Simulation summary

Crystal	Space group	Method	Result
Sr7W4O19	C2/m	r2SCAN meta-GGA	volume of the conventional unit cell (60 atoms) 794.4 Å³
KBe4As3	P4/mmm	PET-MAD-S 1.6 (machine-learned potential)	unit cell volume (8 atoms) 138.3 Å³; volume per atom 17.28 Å³
Nb5VAl2	I4/mmm	TM	volume of the conventional unit cell (Z = 2) 267.2 Å³
C6H5N3OS	P21	PBEsol+D3(BJ)	unit cell volume (32 atoms) 309.7 Å³
CuNi11Al4	Pm-3m	r2SCAN meta-GGA	cell volume (Z = 1) 177.0 Å³
In2BiSb3	P-6m2	r2SCAN+rVV10	unit cell volume 170.1 Å³; number of formula units Z 1
TiSiN2O	Cm	MACE-MPA-0 (machine-learned potential)	volume of the unit cell 264.0 Å³; number of atoms in the cell 20
La2NiCu	Amm2	DFT (PBEsol)	unit cell volume (8 atoms) 182.8 Å³; volume per atom 22.85 Å³
LaCuZn	Pnma	DFT (PBE)	cell volume V 255.6 Å³; number of formula units Z 4
Ba2CoAgN	P4/mmm	DFT (PBEsol)	conventional cell volume 113.9 Å³; number of formula units Z 1
Mo4SiCN2	Pmm2	HISS	unit cell volume (8 atoms) 88.02 Å³; volume per atom 11.00 Å³
K2Ca(CO3)2	R-3m	vdW-DF2	unit-cell volume (hexagonal axes) 473.6 Å³; number of formula units Z 3; volume per atom 14.35 Å³
YRu2CP	Cmcm	DFT (PBEsol)	volume of the conventional unit cell (Z = 4) 285.6 Å³
YTaGe	P4/nmm	vdW-DF3-opt2	cell volume V 124.3 Å³; number of atoms in the cell 6
Sr2BiIrO6	P21/c	r2SCAN meta-GGA	volume of the unit cell (20 atoms) 285.8 Å³
PbCdTe2	R-3m	TPSS	unit cell volume (hexagonal axes, Z = 3) 377.9 Å³; volume per atom 31.49 Å³
AlB2N3	I-4m2	revPBE	conventional cell volume 89.78 Å³; number of atoms in the cell 12
Na6Ti2CrF18	P321	PBE+U	volume of the unit cell (27 atoms) 392.3 Å³
IrAu2Zn3	Cmmm	r2SCAN meta-GGA	volume of the unit cell (24 atoms) 358.1 Å³; volume per atom 14.92 Å³
W5Al2C3	R-3m	r2SCAN meta-GGA	unit cell volume (hexagonal axes) 383.3 Å³; number of atoms in the cell 30
HfTa2Se6	C2/m	r2SCAN+D4	unit cell volume 421.9 Å³; number of atoms in the cell 18; volume per atom 23.44 Å³
MgIrZn	Amm2	r2SCAN+SOC	unit cell volume 175.3 Å³; number of atoms in the cell 12
HfCuPd3Zn	R3m	DFT (PBEsol)	unit cell volume (hexagonal axes, Z = 3) 275.7 Å³; volume per atom 15.32 Å³
NbVAl6	P4/mmm	PET-MAD-S 1.6 (machine-learned potential)	unit cell volume 120.7 Å³; number of atoms in the cell 8
ZrPd3Si5	Imm2	mBEEF	unit cell volume 301.0 Å³; number of atoms in the cell 18
ordered Ge0.5Si0.5C	R3m	DFT (PBE)	unit cell volume (hexagonal axes) 142.8 Å³; number of atoms in the cell 12; volume per atom 11.90 Å³
Ni3Fe3O8	Imm2	r2SCAN meta-GGA	unit cell volume 283.1 Å³; number of atoms in the cell 28
ordered Ga0.5Al0.5As	P-4m2	DFT (PBEsol)	unit cell volume 182.6 Å³; number of atoms in the cell 8
Y2Co2Se5	Immm	r2SCAN+rVV10	unit cell volume 420.8 Å³; number of formula units Z 2
Co4Ni4Pd	I4/mmm	r2SCAN meta-GGA	unit-cell volume 201.2 Å³; number of formula units Z 2; volume per atom 11.18 Å³
Li4TbHo3Te8	R-3m	r2SCAN+rVV10	unit cell volume (hexagonal axes) 1351 Å³; number of atoms in the cell 48
CaLa3Rh4Sn8	Cm	DFT (PBEsol)	unit-cell volume (32 atoms) 726.4 Å³; volume per atom 22.70 Å³